At the DFT-LDA level, tetragonal CaHgZnSi<sub>2</sub> [I-4m2] shows a volume of the conventional unit cell of 189.1 Å³ and a number of atoms in the cell of 10.

According to r2SCAN+U+rVV10, trigonal AgMnSbBr<sub>6</sub> [P312] has a volume of the unit cell of 259.4 Å³ and a number of atoms in the cell of 9.

According to DFT (PBE), tetragonal HfZr<sub>3</sub>O<sub>8</sub> [I-42m] has a unit-cell volume of 275.2 Å³ and a number of formula units Z of 2.

According to EAM (force field), orthorhombic Co<sub>3</sub>Ni<sub>3</sub>Pt<sub>2</sub> [Pmmm] has a volume of the unit cell (8 atoms) of 93.31 Å³.

According to PET-MAD-S 1.6 (machine-learned potential), orthorhombic CaAg<sub>2</sub>GeF<sub>8</sub> [Cmmm] has a unit cell volume (24 atoms) of 375.2 Å³.

According to r2SCAN meta-GGA, Hf<sub>2</sub>SnN MAX phase [P6<sub>3</sub>/mmc] has a cell volume V of 132.6 Å³ and a number of atoms in the cell of 8.

According to DFT (PBEsol), cubic PbNiO<sub>3</sub> [Pm-3m] has a unit cell volume of 53.73 Å³ and a number of formula units Z of 1.

At the rVV10 level, CH4N2Se [P21/c] shows a unit cell volume of 406.6 Å³ and a number of formula units Z of 4.

At the DFT (PBEsol) level, rhombohedral AgNaSn<sub>2</sub>Cl<sub>6</sub> [R3] shows a cell volume V (hexagonal axes) of 821.2 Å³ and a number of atoms in the cell of 30.

According to DFT (PBEsol), orthorhombic La<sub>2</sub>Ni<sub>2</sub>In [Cmmm] has a volume of the conventional unit cell of 221.5 Å³ and a number of atoms in the cell of 10.

According to DFT (PBEsol), tetragonal ZnCd<sub>4</sub>S<sub>4</sub>Te [I-4m2] has a volume of the conventional unit cell of 503.4 Å³ and a number of atoms in the cell of 20.

According to MACE-MPA-0 (machine-learned potential), Sr2CaSe3 [Cmcm] has a unit cell volume (Z = 4) of 718.6 Å³.

According to r2SCAN+D3(BJ)-ATM, orthorhombic GaSb [Cmc2<sub>1</sub>] has a unit cell volume of 227.5 Å³ and a number of atoms in the cell of 8.

According to MACE-MPA-0+D3(BJ) (machine-learned potential), trigonal TiSnS<sub>4</sub> [P3m1] has a unit cell volume of 123.7 Å³ and a number of atoms in the cell of 6.

According to DFT (PBEsol), monoclinic Nb<sub>2</sub>TaVC<sub>2</sub> [Cm] has a unit cell volume (Z = 2) of 156.2 Å³.

According to r2SCAN meta-GGA, tetragonal Mn<sub>2</sub>C [I4/mcm] has a volume of the unit cell of 113.0 Å³ and a number of formula units Z of 4.

At the r2SCAN meta-GGA level, ThNi2P2 [Pnma] shows a unit cell volume of 317.0 Å³ and a number of atoms in the cell of 20.

According to r2SCAN meta-GGA, ZrRhSb [F-43m] has a unit cell volume (12 atoms) of 249.6 Å³.

At the r2SCAN+rVV10 level, Ba2MgTeO6 [Fm-3m] shows a conventional cell volume of 532.8 Å³, a number of formula units Z of 4 and a volume per atom of 13.32 Å³.

According to SOGGA, hexagonal RhZn<sub>2</sub>Ga [P6<sub>3</sub>/mmc] has a unit cell volume (8 atoms) of 118.3 Å³.

According to SOGGA, trigonal Hf<sub>3</sub>Ta<sub>2</sub>TiN<sub>6</sub> [P3m1] has a cell volume of 127.6 Å³ and a number of atoms in the cell of 12.

At the r2SCAN meta-GGA level, triclinic AgNi(SeO<sub>4</sub>)<sub>2</sub> [P-1] shows a unit cell volume (12 atoms) of 156.5 Å³ and a volume per atom of 13.04 Å³.

According to r2SCAN meta-GGA, rhombohedral Ca<sub>2</sub>Ag<sub>3</sub> [R-3m] has a conventional cell volume (hexagonal axes) of 381.8 Å³ and a number of atoms in the cell of 15.

At the r2SCAN meta-GGA level, tetragonal MoTi<sub>4</sub>C<sub>5</sub> [I4/m] shows a volume of the conventional unit cell of 202.2 Å³ and a number of atoms in the cell of 20.